Simulation summary

When La4RuAg2 in C2/m is calculated with DFT-r2SCAN, the unscreened free-carrier plasma energy ħω_p is 2.66 eV, the minimum principal-axis bare plasma energy ħω_p,min is 2.49 eV, the lowest plasmon excitation energy is 11.05 eV, the plasmonic FOM (−Re ε/Im ε) at 633 nm is 0.17, the solar absorptance of an opaque sample is 43 % and the T_vis of a 10 nm film is 29 %.
When Mg4RuIrGe2 in P-6m2 is calculated with DFT-r2SCAN, the unscreened free-carrier plasma energy ħω_p is 5.08 eV, the minimum principal-axis bare plasma energy ħω_p,min is 2.36 eV, the lowest plasmon excitation energy is 17.17 eV, the solar absorptance of an opaque sample is 47 % and the width of the hyperbolic frequency range is 0.00 eV.
We ran DFT-r2SCAN on La2AgSn in Fm-3m and found that its unscreened free-carrier plasma energy ħω_p is 2.40 eV, its lowest plasmon excitation energy is 11.42 eV, its solar absorptance of an opaque sample is 46 %, its T_vis of a 10 nm film is 24 % and its mean imaginary dielectric constant ε₂ due to interband transitions at wavelengths of 800 to 2500 nm is 28.
We ran r2SCAN+rVV10 on Ag2SeBr5 in Cmcm and found that its unscreened free-carrier plasma energy ħω_p is 2.69 eV, its minimum principal-axis bare plasma energy ħω_p,min is 0.11 eV, its lowest plasmon excitation energy is 2.21 eV, its threshold photon energy ħω_ib for interband absorption is 1.87 eV, its width of the transparency window above the plasmon is 0.00 eV and its solar absorptance of an opaque sample is 61 %.